[PBEsol] CaLaCuSe3 (space group P21/m): cell volume V = 301.0 Å³, number of atoms in the cell = 12, volume per atom = 25.08 Å³
[r2SCAN] InTi2N (space group R-3m): unit cell volume (hexagonal axes) = 700.3 Å³, number of formula units Z = 12, volume per atom = 14.59 Å³
[r2SCAN] ReVP2 (space group P-3m1): volume of the unit cell = 54.01 Å³, number of formula units Z = 1, volume per atom = 13.50 Å³
[r2SCAN] YScZr8N10 (space group P4/m): unit cell volume (Z = 1) = 244.0 Å³, volume per atom = 12.20 Å³
[r2SCAN] CaCo4In6 (space group I-42m): conventional cell volume = 436.5 Å³, number of atoms in the cell = 22
[PBEsol] Pt8Re (space group I4/mmm): conventional cell volume = 269.2 Å³, number of atoms in the cell = 18, volume per atom = 14.96 Å³
[MACE-MPA-0 (machine-learned potential)] TiSiGe (space group Fdd2): volume of the unit cell (24 atoms) = 360.5 Å³
[r2SCAN+D3(BJ)] Nb4Si3GeSe4 (space group I-42m): volume of the conventional unit cell = 441.5 Å³, number of atoms in the cell = 24
[r2SCAN] EuO (space group Fm-3m): volume of the conventional unit cell (Z = 4) = 128.6 Å³
[PET-MAD-S 1.6 (machine-learned potential)] ZnSiN2 (space group R3m): conventional cell volume (hexagonal axes) = 125.3 Å³, number of atoms in the cell = 12
[PBE] bcc V: unit cell volume (2 atoms) = 26.93 Å³, volume per atom = 13.46 Å³
[MS2] AlGa2AsSe2S (space group Cm): unit cell volume = 338.3 Å³, number of formula units Z = 2, volume per atom = 24.17 Å³
[PBEsol] ZrHfGa2P4F2 (space group Imm2): volume of the unit cell = 375.9 Å³, number of formula units Z = 2, volume per atom = 18.79 Å³
[r2SCAN] GaP (space group Cm): unit cell volume = 336.2 Å³, number of atoms in the cell = 16, volume per atom = 21.01 Å³
[PBE+D3(BJ)] face-centered cubic Rb: volume of the unit cell (4 atoms) = 343.0 Å³
[SevenNet-l3i5 (machine-learned potential)] Ni3RuY4 (space group P4/mmm): cell volume = 158.5 Å³, number of atoms in the cell = 8